Calculations on Nb5B2Sb [I4/mcm] with DFT (r2SCAN) yield a partial DOS of Nb 4d states at E_F per eV and Nb atom of 0.40, a partial DOS of B 2p states at E_F per eV and B atom of 0.057, a partial DOS of Sb 5s states at E_F per eV and Sb atom of 0.010 and a partial DOS of Sb 5p states at E_F per eV and Sb atom of 0.027.
Calculations on Y2Pt2In3 [C2/m, monoclinic] with DFT (r2SCAN) yield a partial DOS of Y 4d states at E_F per eV and Y atom of 1.06, a partial DOS of Pt 5d states at E_F per eV and Pt atom of 0.32, a partial DOS of In 5s states at E_F per eV and In atom of 0.047 and a partial DOS of In 5p states at E_F per eV and In atom of 0.55.
With DFT (r2SCAN), we obtain for TaNbB2 [Amm2, orthorhombic] a partial DOS of Ta 5d states at E_F per eV and Ta atom of 0.35, a partial DOS of Nb 4d states at E_F per eV and Nb atom of 0.41 and a partial DOS of B 2p states at E_F per eV and B atom of 0.043.
With DFT (r2SCAN), we obtain for Ca3Au4Sn [R-3m, rhombohedral] a partial DOS of Ca 3d states at E_F per eV and Ca atom of 0.42, a partial DOS of Au 5d states at E_F per eV and Au atom of 0.052, a partial DOS of Sn 5s states at E_F per eV and Sn atom of 0.035 and a partial DOS of Sn 5p states at E_F per eV and Sn atom of 0.76.
With DFT (r2SCAN), we obtain for MgTi5 [Cm, monoclinic] a partial DOS of Ti 3d states at E_F per eV and Ti atom of 0.92.
With DFT (r2SCAN), we obtain for LaNi2Zn4 [P42/mnm, tetragonal] a partial DOS of La 5d states at E_F per eV and La atom of 0.97, a partial DOS of La 4f states at E_F per eV and La atom of 0.080, a partial DOS of Ni 3d states at E_F per eV and Ni atom of 0.39 and a partial DOS of Zn 3d states at E_F per eV and Zn atom of 0.010.
With DFT (r2SCAN), we obtain for Zr3AlC2 MAX phase a partial DOS of Zr 4d states at E_F per eV and Zr atom of 0.40, a partial DOS of Al 3p states at E_F per eV and Al atom of 0.20 and a partial DOS of C 2p states at E_F per eV and C atom of 0.045.
Calculations on orthorhombic perovskite CaOsO3 with DFT (r2SCAN) yield a partial DOS of Ca 3d states at E_F per eV and Ca atom of 0.032, a partial DOS of Os 5d states at E_F per eV and Os atom of 1.01 and a partial DOS of O 2p states at E_F per eV and O atom of 0.14.
With DFT (r2SCAN), we obtain for Ru3Ir [P63/mmc, hexagonal] a partial DOS of Ru 4d states at E_F per eV and Ru atom of 0.77 and a partial DOS of Ir 5d states at E_F per eV and Ir atom of 0.51.
Calculations on Y6Au2Zn [Immm, orthorhombic] with DFT (r2SCAN) yield a partial DOS of Y 4d states at E_F per eV and Y atom of 0.96, a partial DOS of Au 5d states at E_F per eV and Au atom of 0.064 and a partial DOS of Zn 3d states at E_F per eV and Zn atom of 0.011.
Calculations on YPdAuZn [R3m] with DFT (r2SCAN) yield a partial DOS of Y 4d states at E_F per eV and Y atom of 0.85, a partial DOS of Pd 4d states at E_F per eV and Pd atom of 0.14, a partial DOS of Au 5d states at E_F per eV and Au atom of 0.059 and a partial DOS of Zn 3d states at E_F per eV and Zn atom of 0.008.
Calculations on Ti8C3N [P63mc] with DFT (r2SCAN) yield a partial DOS of Ti 3d states at E_F per eV and Ti atom of 0.79, a partial DOS of C 2p states at E_F per eV and C atom of 0.050 and a partial DOS of N 2p states at E_F per eV and N atom of 0.049.
With DFT (r2SCAN), we obtain for YCu2Zn [Pnma, orthorhombic] a partial DOS of Y 4d states at E_F per eV and Y atom of 0.88, a partial DOS of Cu 3d states at E_F per eV and Cu atom of 0.089 and a partial DOS of Zn 3d states at E_F per eV and Zn atom of 0.009.
With r2SCAN+U, we obtain for BaYNiO4 [I4mm, tetragonal] a partial DOS of Ba 5d states at E_F per eV and Ba atom of 0.019, a partial DOS of Y 4d states at E_F per eV and Y atom of 0.013, a partial DOS of Ni 3d states at E_F per eV and Ni atom of 0.23 and a partial DOS of O 2p states at E_F per eV and O atom of 0.18.
With DFT (r2SCAN), we obtain for Ti3TaMo [C2/m, monoclinic] a partial DOS of Ti 3d states at E_F per eV and Ti atom of 1.14, a partial DOS of Ta 5d states at E_F per eV and Ta atom of 0.83 and a partial DOS of Mo 4d states at E_F per eV and Mo atom of 0.62.
With r2SCAN+rVV10, we obtain for Pt2SnBi3 [Pm, monoclinic] a partial DOS of Pt 5d states at E_F per eV and Pt atom of 0.12, a partial DOS of Sn 5s states at E_F per eV and Sn atom of 0.047, a partial DOS of Sn 5p states at E_F per eV and Sn atom of 0.24, a partial DOS of Bi 6s states at E_F per eV and Bi atom of 0.026 and a partial DOS of Bi 6p states at E_F per eV and Bi atom of 0.32.
Calculations on EuPd2Cu3 [P6/mmm, hexagonal] with DFT (r2SCAN) yield a partial DOS of Eu 5d states at E_F per eV and Eu atom of 0.29, a partial DOS of Eu 4f states at E_F per eV and Eu atom of 3.07, a partial DOS of Pd 4d states at E_F per eV and Pd atom of 0.20 and a partial DOS of Cu 3d states at E_F per eV and Cu atom of 0.078.
Calculations on La4AuZn3 [P4/mmm, tetragonal] with DFT (r2SCAN) yield a partial DOS of La 5d states at E_F per eV and La atom of 1.35, a partial DOS of La 4f states at E_F per eV and La atom of 0.13, a partial DOS of Au 5d states at E_F per eV and Au atom of 0.076 and a partial DOS of Zn 3d states at E_F per eV and Zn atom of 0.020.
Calculations on nickel(II) selenide [R-3m, rhombohedral] with r2SCAN+rVV10 yield a partial DOS of Ni 3d states at E_F per eV and Ni atom of 0.80 and a partial DOS of Se 4p states at E_F per eV and Se atom of 0.59.
Calculations on Hf6CrSi2 [P-62m, hexagonal] with DFT (r2SCAN) yield a partial DOS of Hf 5d states at E_F per eV and Hf atom of 0.76, a partial DOS of Cr 3d states at E_F per eV and Cr atom of 0.61 and a partial DOS of Si 3p states at E_F per eV and Si atom of 0.17.
With DFT (r2SCAN), we obtain for Ca2AuAl [P21/m, monoclinic] a partial DOS of Ca 3d states at E_F per eV and Ca atom of 0.47, a partial DOS of Au 5d states at E_F per eV and Au atom of 0.084 and a partial DOS of Al 3p states at E_F per eV and Al atom of 1.09.
With r2SCAN+rVV10, we obtain for La4As2P [Cmcm, orthorhombic] a partial DOS of La 5d states at E_F per eV and La atom of 0.73, a partial DOS of La 4f states at E_F per eV and La atom of 0.072, a partial DOS of As 4s states at E_F per eV and As atom of 0.003, a partial DOS of As 4p states at E_F per eV and As atom of 0.058 and a partial DOS of P 3p states at E_F per eV and P atom of 0.057.
Calculations on Ca2InSn [P4/mmm, tetragonal] with DFT (r2SCAN) yield a partial DOS of Ca 3d states at E_F per eV and Ca atom of 0.28, a partial DOS of In 5s states at E_F per eV and In atom of 0.075, a partial DOS of In 5p states at E_F per eV and In atom of 0.55, a partial DOS of Sn 5s states at E_F per eV and Sn atom of 0.055 and a partial DOS of Sn 5p states at E_F per eV and Sn atom of 0.47.
Calculations on MnPtAuZn [I-4m2, tetragonal] with DFT (r2SCAN) yield a partial DOS of Mn 3d states at E_F per eV and Mn atom of 0.20, a partial DOS of Pt 5d states at E_F per eV and Pt atom of 0.15, a partial DOS of Au 5d states at E_F per eV and Au atom of 0.056 and a partial DOS of Zn 3d states at E_F per eV and Zn atom of 0.004.
With r2SCAN+rVV10, we obtain for La4GeAsN [Cmcm, orthorhombic] a partial DOS of N 2p states at E_F per eV and N atom of 0.074.
Calculations on SrMgPdAg [R3m, rhombohedral] with DFT (r2SCAN) yield a partial DOS of Sr 4d states at E_F per eV and Sr atom of 0.49, a partial DOS of Pd 4d states at E_F per eV and Pd atom of 0.12 and a partial DOS of Ag 4d states at E_F per eV and Ag atom of 0.026.
Calculations on Cr2CoIr5 [Amm2, orthorhombic] with DFT (r2SCAN) yield a partial DOS of Cr 3d states at E_F per eV and Cr atom of 0.88, a partial DOS of Co 3d states at E_F per eV and Co atom of 0.98 and a partial DOS of Ir 5d states at E_F per eV and Ir atom of 0.56.
With DFT (r2SCAN), we obtain for Ba3YHf2O9 [P-3m1, trigonal] a partial DOS of Ba 5d states at E_F per eV and Ba atom of 0.034, a partial DOS of Y 4d states at E_F per eV and Y atom of 0.013, a partial DOS of Hf 5d states at E_F per eV and Hf atom of 0.006 and a partial DOS of O 2p states at E_F per eV and O atom of 0.63.
With DFT (r2SCAN), we obtain for SrLaIn2 [P21/m, monoclinic] a partial DOS of Sr 4d states at E_F per eV and Sr atom of 0.30, a partial DOS of La 5d states at E_F per eV and La atom of 0.56, a partial DOS of La 4f states at E_F per eV and La atom of 0.062, a partial DOS of In 5s states at E_F per eV and In atom of 0.012 and a partial DOS of In 5p states at E_F per eV and In atom of 0.46.
Calculations on ScHf2P [Cmcm] with DFT (r2SCAN) yield a partial DOS of Sc 3d states at E_F per eV and Sc atom of 0.55, a partial DOS of Hf 5d states at E_F per eV and Hf atom of 0.61 and a partial DOS of P 3p states at E_F per eV and P atom of 0.052.
Calculations on Ni4Pt3 [I4/mmm, tetragonal] with DFT (r2SCAN) yield a partial DOS of Ni 3d states at E_F per eV and Ni atom of 0.96 and a partial DOS of Pt 5d states at E_F per eV and Pt atom of 0.48.
Calculations on Zr3Ti3NiAs2 [P-62m, hexagonal] with DFT (r2SCAN) yield a partial DOS of Zr 4d states at E_F per eV and Zr atom of 0.81, a partial DOS of Ti 3d states at E_F per eV and Ti atom of 1.05, a partial DOS of Ni 3d states at E_F per eV and Ni atom of 0.51, a partial DOS of As 4s states at E_F per eV and As atom of 0.009 and a partial DOS of As 4p states at E_F per eV and As atom of 0.062.